First-principles data

| Formula | Symmetry | System | Theory | Remark | Result |
|---|---|---|---|---|---|
| Li2ZrGeTe4 | #10 | - | r2SCAN+rVV10 | - | magnitude of the Ge quadrupole coupling constant 8.85 MHz; max. NQR freq. (Ge) 1.47 MHz |
| GaP | - | interstitial zinc diffusion, zinc-blende, q=+2 | DFT-r2SCAN | - | activation energy for 3D migration 0.63 eV |
| CaBi2S4 | Cmcm | - | r2SCAN shifted to the HSE06 gap + SOC | - | refractive index n (λ → ∞) 3.52; high-frequency dielectric constant 12.4; refractive index n (λ = 589 nm) 4.26; birefringence in the long-wavelength limit 0.310; birefringence at 589 nm 0.359; threshold energy for direct absorption of 1 per micrometer 0.98 eV |
| HfO2 | - | interstitial cobalt diffusion, monoclinic, q=0, unpaired electrons: 1 | RPA+ on HSE06's orbitals | this method missed its lab check | diffusion barrier in the (1 0 0) plane 2.14 eV |